{"compound": "intermetallic Rb2LiAlBi2", "space_group": "Ibam, no. 72", "system": "p-type conduction", "method": "HSE06+SOC", "Seebeck coefficient at 600 K (doping 1e+18 per cm³) [μV/K]": 492, "Seebeck coefficient at 600 K (doping 1e+19 per cm³) [μV/K]": 304, "Seebeck coefficient at 600 K (doping 1e+20 per cm³) [μV/K]": 116, "Seebeck coefficient at 600 K (doping 1e+21 per cm³) [μV/K]": 53}
{"compound": "Al10Ba3GeO20", "space_group": "C2/m, no. 12", "method": "r²SCAN", "electron mass (along b) [m_e]": 0.41, "electron mass (at 24° from c) [m_e]": 0.43, "electron mass (at 24° from [101]) [m_e]": 0.46}
{"compound": "C7H10N2O5", "space_group": "P21, no. 4", "method": "r2SCAN+rVV10", "elastic constant (C46) [GPa]": -2.1}
{"compound": "zirconium titanium nitride ZrTiN2", "space_group": "P4/mmm, no. 123", "method": "r²SCAN", "field gradient Vzz (Zr) [×10²¹ V/m²]": -0.59, "field gradient's asymmetry (Zr)": 0.00, "quadrupole coupling size (Zr) [MHz]": 2.51, "highest NQR line (Zr) [MHz]": 0.754, "field gradient Vzz (Ti) [×10²¹ V/m²]": -0.65, "field gradient's asymmetry (Ti)": 0.00}